Computed values

1. La3Ga2AlO9 (space group P-3m1): r²SCAN (remark: has imaginary modes) most negative phonon frequency -179 1/cm, maximum phonon wavenumber 798 1/cm, ωLO,max at Γ 792 1/cm
2. Al7V8 (space group No. 136): r²SCAN V 3d PDOS at EF (states/eV/V atom) 1.04, Al 3p PDOS at EF (states/eV/Al atom) 0.18
3. Nb2Pd5Pt5 (space group C2/m): r²SCAN unscreened intraband plasma energy 2.76 eV, smallest eigenvalue of the unscreened plasma frequency tensor 2.46 eV, solar absorptance αs (opaque) 35 %, fraction of daylight transmitted by a 10-nm-thick film 11 %, hyperbolic spectral bandwidth Δ(ħω) 0.00 eV, average interband contribution to Im(ε) in the 800–2500 nm range 57
4. MgRhY(10-10) slab (space group No. 189), 18.8 Å film: r²SCAN surface formation energy 1.22 J m⁻²
5. Ca2ZnRhO6 (space group P21/c): r²SCAN absolute value of the nuclear quadrupole coupling constant of zinc 4.86 MHz, highest nuclear quadrupole resonance frequency of zinc 1.43 MHz, electric field gradient Vzz at Rh 0.36 ×10²¹ V/m², EFG asymmetry parameter η at the Rh site 0.97
6. Fe2Ni2Pd3 (space group No. 12): r²SCAN magnetic moment 1.26 Bohr magnetons per atom
7. Co4ScSn (space group No. 216): r²SCAN local magnetic moment on Sc -0.30 μB, local magnetic moment on Co 1.93 μB, local magnetic moment on Sn 0.08 μB
8. BiIn2Mg (space group No. 123): r²SCAN+rVV10 plasma frequency 7.57 eV, rms Fermi velocity ⟨v_F²⟩^(1/2) 12.5 ×10⁵ m/s, ρ0 × λ 11.1 ×10⁻¹⁶ Ω m², minimum unscreened plasma frequency 7.54 eV, maximum Drude plasma frequency 7.64 eV, ρ × λ (best axis) 10.9 ×10⁻¹⁶ Ω m²
9. LaMgSn (space group No. 129): r²SCAN unscreened intraband plasma energy 1.97 eV, ħω of the lowest plasmon 12.37 eV, solar absorptance αs (opaque) 51 %, fraction of daylight transmitted by a 10-nm-thick film 21 %, hyperbolic spectral bandwidth Δ(ħω) 0.00 eV, average interband contribution to Im(ε) in the 800–2500 nm range 16
10. BO3SbSr3 (space group No. 194), Te dopant on a Sb site, in the growth that favours it most: r²SCAN with HSE06 band edges defect formation energy E^f for a mid-gap Fermi level -0.06 eV
11. Zr5Au3 (space group P4/mmm), (214) surface: r²SCAN (remark: perhaps lowered by a distortion) surface formation energy 1.65 J m⁻²
12. B2MnMoNb (space group No. 127): r²SCAN site magnetic moment (max.) 2.85 μB, magnetisation μ0M 0.52 T, Fermi-level spin polarization magnitude 32 %, E(lowest non-FM order) − E(FM) 7 meV per magnetic atom
13. Co2In5Mg (space group No. 84): r²SCAN worst-axis ρ0λ 82.4 ×10⁻¹⁶ Ω m², degree of transport spin polarisation 100 %
14. Cl2HLa (space group No. 160), ultrathin sheet, 3 layers: HSE06+D3 distance between the outermost atomic planes 16.79 Å, average interlayer distance d 6.624 Å
15. TaCo2Ni (space group I-4m2), +1.5% shear strain between [100] and [001]: WC theoretical E_gap 0.00 eV
16. H4P2Yb (space group No. 141): MACE-MPA-0 (machine-learned potential) heat of formation -0.31 eV atom⁻¹
17. S2Se5Y5 (space group No. 12): r²SCAN+rVV10 cell volume per atom 24.7 Å³/atom
18. CaCuScTe3 (space group No. 62): r²SCAN+rVV10 shifted to the HSE06 gap refractive index for 589 nm light polarised parallel to the a-axis 3.50, index of refraction along b at a wavelength of 589 nm 3.90, refractive index along the c axis at 589 nm 4.23
19. Bi2Rb3ScSe6 (space group No. 12): r²SCAN+rVV10 electron DOS mass mde 0.86 m0, effective conduction band density of states (300 K) 2e+19 cm⁻³, CB1–CB2 separation 0.61 eV, hole effective mass 0.73 m0, mh* (DOS) 4.0 m0, 300 K effective density of valence-band states NV 2e+20 cm⁻³
20. Li3Ni5O10 (space group No. 1): r²SCAN+U site magnetic moment (max.) 1.65 μB, magnetisation μ0M 0.00 T, E(lowest non-FM order) − E(FM) -2 meV per magnetic atom
21. AgIrMg4 (space group No. 12): r²SCAN elastic stiffness constant C11 86.4 GPa, elastic stiffness constant C12 50.3 GPa, elastic stiffness constant C13 34.1 GPa, elastic stiffness constant C22 138 GPa, elastic stiffness constant C23 61.9 GPa, elastic stiffness constant C33 106 GPa
22. Zr3SeS2H3Cl3 (space group Cm): rVV10 heat of formation -1.42 eV atom⁻¹
23. Sc2TeO6 (space group P42/mnm), Te vacancy: r²SCAN with HSE06 band edges transition level ε(−/2−) measured from the VBM 1.67 eV, transition level ε(−/2−) measured down from the CBM 2.68 eV, transition level ε(2−/4−) measured from the VBM 2.21 eV, transition level ε(2−/4−) measured down from the CBM 2.14 eV, transition level ε(4−/6−) measured from the VBM 3.19 eV, transition level ε(4−/6−) measured down from the CBM 1.16 eV
24. AlCuN2Ti4 (space group No. 187): r²SCAN plasma frequency 3.11 eV, rms Fermi velocity ⟨v_F²⟩^(1/2) 2.87 ×10⁵ m/s, ρ0 × λ 16.2 ×10⁻¹⁶ Ω m², minimum unscreened plasma frequency 2.15 eV, maximum Drude plasma frequency 3.49 eV, ρ × λ (best axis) 13.9 ×10⁻¹⁶ Ω m²